Q: What does r²SCAN+rVV10 shifted to the HSE06 gap give for monoclinic C13H9BrN2O2 (space group P2_1)?
A: The refractive index at 589 nm (at 16° from a) is 1.68, the refractive index at 589 nm (along b) is 2.14 and the refractive index at 589 nm (at 12° from c) is 2.76.

Q: What does r²SCAN+rVV10 shifted to the HSE06 gap give for triclinic Rb2NbS3 (space group P-1)?
A: The refractive index at 589 nm (at 7° from a) is 2.15, the refractive index at 589 nm (nearly perpendicular to the ac plane) is 2.28 and the refractive index at 589 nm (at 27° from c) is 2.54.

Task: estimate the r²SCAN+U+rVV10 shifted to the HSE06 gap result for triclinic CsSn2VBr8 (space group P-1).
Answer: refractive index at 589 nm (nearly perpendicular to the ac plane) 2.14, refractive index at 589 nm (at 24° from c) 2.26 and refractive index at 589 nm (at 22° from a) 2.50

Q: What does r²SCAN+rVV10 shifted to the HSE06 gap give for orthorhombic Fr3PaS4 (space group Cmmm)?
A: The refractive index at 589 nm (along a) is 2.11, the refractive index at 589 nm (along b) is 2.30 and the refractive index at 589 nm (along c) is 2.24.

Task: estimate the r²SCAN shifted to the HSE06 gap result for rhombohedral Cu3NbSe3S (space group R3m).
Answer: refractive index at 589 nm (across c) 2.94 and refractive index at 589 nm (along c) 2.89

Q: What does r²SCAN+rVV10 shifted to the HSE06 gap give for orthorhombic Rb2PdBr3Cl (space group Amm2)?
A: The refractive index at 589 nm (along a) is 1.64, the refractive index at 589 nm (along b) is 1.95 and the refractive index at 589 nm (along c) is 1.90.

Task: estimate the r²SCAN+rVV10 shifted to the HSE06 gap result for rhombohedral GeAs2Te4 (space group R-3m).
Answer: refractive index at 589 nm (across c) 4.42 and refractive index at 589 nm (along c) 5.20

Task: estimate the r²SCAN+U shifted to the HSE06 gap result for monoclinic RbCeScCl6 (space group C2/c).
Answer: refractive index at 589 nm (along b) 1.43, refractive index at 589 nm (at 21° from c) 1.65 and refractive index at 589 nm (at 22° from a) 1.68

Q: What does r²SCAN+rVV10 shifted to the HSE06 gap give for BeSnF4 (space group P21/m)?
A: The refractive index at 589 nm (at 28° from c) is 1.62, the refractive index at 589 nm (along b) is 1.66 and the refractive index at 589 nm (at 32° from a) is 1.67.

Q: What does r²SCAN shifted to the HSE06 gap give for monoclinic ScPaVO6 (space group C2)?
A: The refractive index at 589 nm (at 33° from a) is 2.21, the refractive index at 589 nm (at 33° from c) is 2.28 and the refractive index at 589 nm (along b) is 2.31.

Task: estimate the r²SCAN+rVV10 shifted to the HSE06 gap result for monoclinic C8H16N4O5 (space group P2_1).
Answer: refractive index at 589 nm (along b) 1.61, refractive index at 589 nm (at 41° from a) 1.67 and refractive index at 589 nm (at 31° from c) 1.72

Task: estimate the r²SCAN+U shifted to the HSE06 gap result for orthorhombic ZnFeSnO4 (space group Imma).
Answer: refractive index at 589 nm (along a) 2.05, refractive index at 589 nm (along b) 2.09 and refractive index at 589 nm (along c) 2.08

Q: What does r²SCAN shifted to the HSE06 gap give for monoclinic Cs2KTl3F6 (space group C2/m)?
A: The refractive index at 589 nm (at 24° from c) is 1.76, the refractive index at 589 nm (at 36° from a) is 1.78 and the refractive index at 589 nm (along b) is 1.79.

Q: What does r²SCAN+rVV10 shifted to the HSE06 gap give for HgInAlSe4 (space group I-4)?
A: The refractive index at 589 nm (across c) is 2.95 and the refractive index at 589 nm (along c) is 2.94.

Task: estimate the r²SCAN shifted to the HSE06 gap result for triclinic La4Zr3O12 (space group P-1).
Answer: refractive index at 589 nm (at 48° from b) 2.04, refractive index at 589 nm (at 35° from c) 2.07 and refractive index at 589 nm (at 44° from b) 2.09

Q: What does r²SCAN shifted to the HSE06 gap give for rhombohedral K2TiMo3O12 (space group R-3m)?
A: The refractive index at 589 nm (across c) is 2.55 and the refractive index at 589 nm (along c) is 2.61.

Q: What does r²SCAN+U shifted to the HSE06 gap give for tetragonal ZnMnO2 (space group I-42d)?
A: The refractive index at 589 nm (across c) is 2.18 and the refractive index at 589 nm (along c) is 2.15.

Q: What does r²SCAN+rVV10 shifted to the HSE06 gap give for KYSeS (space group R3m)?
A: The refractive index at 589 nm (across c) is 2.36 and the refractive index at 589 nm (along c) is 2.22.

Q: What does r²SCAN+rVV10 shifted to the HSE06 gap give for monoclinic C14H10AgN5O3S2 (space group P2/c)?
A: The refractive index at 589 nm (at 14° from a) is 1.68, the refractive index at 589 nm (along b) is 2.18 and the refractive index at 589 nm (at 19° from c) is 2.32.

Task: estimate the r²SCAN+U shifted to the HSE06 gap result for Ti8O15 (space group P1).
Answer: refractive index at 589 nm (at 34° from c) 1.99, refractive index at 589 nm (at 48° from b) 2.19 and refractive index at 589 nm (at 32° from a) 2.24

Q: What does r²SCAN+U+rVV10 shifted to the HSE06 gap give for triclinic KMnFe2Br8 (space group P1)?
A: The refractive index at 589 nm (at 25° from c) is 2.06, the refractive index at 589 nm (at 52° from a) is 2.12 and the refractive index at 589 nm (at 37° from b) is 2.19.

Task: estimate the r²SCAN+rVV10 shifted to the HSE06 gap result for monoclinic TlPuBr4 (space group C2/m).
Answer: refractive index at 589 nm (nearly perpendicular to the bc plane) 1.88, refractive index at 589 nm (along b) 1.95 and refractive index at 589 nm (at 5° from c) 1.98

Q: What does r²SCAN+rVV10 shifted to the HSE06 gap give for monoclinic K3Bi2ScS6 (space group C2/m)?
A: The refractive index at 589 nm (perpendicular to the ab plane) is 2.57, the refractive index at 589 nm (along a) is 3.00 and the refractive index at 589 nm (along b) is 3.01.

Q: What does r²SCAN shifted to the HSE06 gap give for orthorhombic UH2Te (space group Pmmn)?
A: The refractive index at 589 nm (along a) is 3.71, the refractive index at 589 nm (along b) is 3.51 and the refractive index at 589 nm (along c) is 3.86.